First-principles data

rock-salt vanadium nitride | DFT-r2SCAN | unit-cell volume 69.21 Å³ | number of formula units Z 4
AlGaN2 [R-3m] | DFT-PBEsol | unit cell volume (hexagonal axes, 12 atoms) 106.2 Å³